Computed values

Within DFT (r2SCAN), orthorhombic Ba<sub>3</sub>Sr<sub>2</sub>Ag<sub>3</sub> (Cmcm, No. 63) is found to have a mean atomic volume of 40.1 Å^3/atom.
Within DFT (r2SCAN), the (110) surface of SrMgSi2P4 (I-4) (ending in P over MgSi, from the bulk band edges) is found to have an E<sub>vac</sub> − E<sub>VBM</sub> of 5.44 eV.
Within r2SCAN+rVV10, triclinic SbOF<sub>3</sub> (P-1, No. 2) is found to have an E above hull of 33 meV per atom, a cohesive energy per atom of 3.81 eV/atom, a ρ of 4.23 g/cm^3 and a formation energy with SOC of -2.138 eV/atom.
(Al<sub>2</sub>O<sub>3</sub>)<sub>0.65</sub>(B<sub>2</sub>O<sub>3</sub>)<sub>0.35</sub> glass was studied in r2SCAN with HSE06's shift (remark: a learned potential made the glass), where its computed Tauc gap equals 6.336 eV and its index of refraction at 633 nm equals 1.623.
Within DFT (r2SCAN), orthorhombic Y<sub>3</sub>NS<sub>3</sub> (Pnma, No. 62) (at 300 K) is found to have a median speed of heat-carrying phonons along the highest-κ direction of 1.9 km s⁻¹ and a median lifetime of the phonons responsible for heat conduction along the easiest heat-flow direction of 5.3 ps.
monoclinic GaCrS<sub>3</sub> (C2/c, No. 15) was studied in DFT (r2SCAN), where its rms displacement u<sub>rms</sub> of S along [100] at T = 298 K equals 0.098 Å, its root-mean-square displacement of sulfur atoms along b at 298 K equals 0.087 Å and its rms vibrational amplitude of sulfur in the c direction at 298 K equals 0.081 Å.
tetragonal Ba<sub>2</sub>Au<sub>2</sub>Al<sub>6</sub>Si<sub>3</sub> (I4mm, No. 107) was studied in DFT (r2SCAN), where its reflectance at 450 nm equals 56 %, its reflectance at 550 nm equals 53 %, its reflectance at 633 nm equals 52 % and its reflectance at 650 nm equals 52 %.
Within hybrid DFT (HSE06), a selenium-on-germanium antisite defect (Se<sub>Ge</sub>) in orthorhombic Mg<sub>2</sub>GeSe<sub>4</sub> (Pnma, No. 62) is found to have a transition level ε(2+/+) measured from the VBM of 0.19 eV, a transition level ε(2+/+) measured down from the CBM of 2.24 eV, a transition level ε(+/0) measured from the VBM of 0.72 eV, a transition level ε(+/0) measured down from the CBM of 1.71 eV, a transition level ε(0/−) measured from the VBM of 1.66 eV and a transition level ε(0/−) measured down from the CBM of 0.76 eV.